Calculated properties

rubidium yttrium sulfide RbYS2 [P63/mmc] | PET-OMat-S (machine-learned potential) | average lattice thermal conductivity at room temperature: 3.506 W/m·K | κ_L perpendicular to c at room temperature: 4.306 W/m·K | phonon thermal conductivity along the c-axis at room temperature: 1.906 W/m·K | mean κ_lat of the monoisotopic crystal at room temperature: 3.533 W/m·K